Simulation summary

ZrNb₂Mn₉ [R3̄m] / r²SCAN / Vzz at the Zr nucleus: -2.79 ×10²¹ V/m² / electric field gradient asymmetry η at the zirconium nucleus: 0.35 / unsigned quadrupole coupling constant (QCC) of Zr: 11.9 MHz / highest ν_NQR(Zr): 3.48 MHz / Vzz at the Nb nucleus: -2.09 ×10²¹ V/m² / electric field gradient asymmetry η at the niobium nucleus: 0.41
Fe₂Co₂Ni₃Pd₃ [Pm], superlattice period 1 + 1 / GGA-PBEsol / near-Fermi-level density of states (DOS, window half-width ≈ 0.4 eV): 1.086 states/eV per atom / spin polarisation of the electronic states near the Fermi level: -61.61 % / largest single-site spin moment (m_max): 2.695 Bohr magnetons